Simulation summary

[r²SCAN] Sr2TmTaO6 (space group P21/c), (10-1) surface, ending in O over O and O: surface formation energy = 1.34 J/m2
[r²SCAN+rVV10] BiGa₂P (space group I-42d), (211) face: surface formation energy = 0.75 J/m2
[r²SCAN] C₄Zr₅ (space group P-1), (011) face: surface formation energy = 2.42 J/m2
[r²SCAN+U] Ca₂NiO₆W (space group P2₁/c), (10-1) face: surface formation energy = 1.23 J/m2